α-beryllium diiodide, aluminum at the beryllium position by r²SCAN+rVV10 with HSE06 band edges -> unpaired electrons (charge +1) 0.00, unpaired electrons (charge 0) 1, unpaired electrons (charge -1) 0.00
ordered In₀.₈₇₅Al₀.₁₂₅P (F4̄3m), oxygen at the phosphorus position, on the 16e position, fractional coordinates 0.88, 0.88, 0.88 by r²SCAN+rVV10 with HSE06 band edges -> unpaired electrons (charge +1) 0.00, unpaired electrons (charge 0) 1, unpaired electrons (charge -1) 0.00
Ba3Al2F12 (Pnnm), interstitial Al by r²SCAN with HSE06 band edges -> unpaired electrons (charge +3) 0.00, unpaired electrons (charge +2) 1, unpaired electrons (charge +1) 0.00, unpaired electrons (charge 0) 1, unpaired electrons (charge -1) 0.00, unpaired electrons (charge -3) 0.00
Cs₄Mg₃H₁₀ (Cmce), lithium interstitial by r²SCAN with HSE06 band edges (remark: further charges may be stable) -> unpaired electrons (charge +1) 0.00, unpaired electrons (charge 0) 1